formula	space group	case	theory	result
SrY2PdO6	P21/c	-	DFT-r2SCAN	occupation n_4d per Y atom 1.2; occupied Y 4d band centre relative to the VBM -2.69 eV; occupation n_4d per Pd atom 7.9; occupied Pd 4d band centre relative to the VBM -3.36 eV; occupation n_2p per O atom 5.0; occupied O 2p band centre relative to the VBM -2.19 eV
rhombohedral Pb$_{2}$TeBr$_{2}$	R-3m	-	DFT (LDA)	ΔH$_{f}$ -0.82 eV/atom
monoclinic AlCsSe$_{2}$	C2/c	-	DFT-r2SCAN	magnetic moment 0.00 Bohr magnetons per atom
rhombohedral HfCdF$_{6}$	R-3	at 6 GPa	G0W0+BSE	exciton binding energy (lowest direct state) 2.046 eV; energy of the first bright exciton 7.926 eV; BSE refractive index at 589 nm 1.537
Mg2ScN	R-3m	-	DFT-PBEsol	ΔH$_{f}$ -0.33 eV/atom
MnInSn2Se5	Cmc2_1, orthorhombic	-	r2SCAN+rVV10	magnetic moment 0.44 Bohr magnetons per atom
monoclinic GaAcS$_{3}$	C2/m	-	r2SCAN+SOC	spin-orbit-induced spin splitting in the valence band 0.00 meV; valence-band spin-splitting constant 0.00 eV Å; conduction-band spin splitting Δ$_{c}$ 0.00 meV; conduction-band spin-splitting constant α 0.00 eV Å
orthorhombic AlPdCa	Pbcm	-	DFT-r2SCAN	bulk resistivity at room temperature 19.0 uOhm cm
Sr2Pt4ZnGe3	P-4m2	-	DFT-r2SCAN	incompressibility 111 GPa
Ba2AgIn	P21/m	-	DFT-r2SCAN	λ at the reflectance dip 440 nm; dip reflectance 35 %
tetragonal InCu$_{2}$BSe$_{4}$	I-4	-	HSE06+SOC	undoped a-axis Seebeck coefficient at 900 K -674 μV/K; Seebeck coefficient S$_{c}$ of the undoped material at 900 K -562 μV/K
orthorhombic V$_{3}$PN	Cmcm	-	DFT-r2SCAN	volume-normalised absorption cross-section of a small spherical particle in water over 400–700 nm 15 μm²/μm³; volume-normalised absorption cross-section of a small spherical particle in water over 700–1350 nm 3.9 μm²/μm³